Calculated properties

Task: estimate the r²SCAN result for the (332) surface of Th2Ge (I4/mcm).
Answer: surface energy 1.34 J/m2

Q: What does r²SCAN+rVV10 give for orthorhombic BaBAsS4 (Pnma, no. 62) (300 K)?
A: The lattice thermal conductivity is 1.8 W/(m K), the isotopically pure lattice thermal conductivity is 1.8 W/(m K), the lattice thermal conductivity in 100 nm grains is 1.4 W/(m K), the lattice thermal diffusivity is 1.3 mm²/s, the isochoric heat capacity is 1.42 MJ/(m³ K) and the heat capacity weighted anharmonic linewidth percent of frequency is 2.5.

Q: What does MACE-MPA-0 (machine-learned potential) give for BaSr2MgP2O (I4mm)?
A: The lowest optical phonon at the zone centre (negative if imaginary) is -144.7 cm⁻¹.

Q: What does r²SCAN give for tetragonal Ta3Au (P4/mmm, no. 123)?
A: The states at the Fermi level is 0.83 per eV per atom.